According to r²SCAN+rVV10, amorphous silicon-boron-carbon (20 at.% Si, 72 at.% B and 8 at.% C, 2.234 g/cm3) (remark: a learned potential made the glass) has a Cahill-Pohl minimum thermal conductivity at 300 K of 1.7 W/(m K), a Cahill-Pohl minimum thermal conductivity at high temperature of 2.6 W/(m K), a longitudinal speed of sound of 10.3 km/s and a transverse speed of sound of 6.37 km/s.

At the r²SCAN+rVV10 level, amorphous Se₀.₄₂Sb₀.₂₅Si₀.₂Ge₀.₁₃ (remark: a learned potential made the glass; its conductivities tend to be high) shows a Cahill-Pohl minimum thermal conductivity at 300 K of 0.30 W/(m K), a Cahill-Pohl minimum thermal conductivity at high temperature of 0.31 W/(m K), a longitudinal speed of sound of 2.54 km/s and a transverse speed of sound of 1.40 km/s.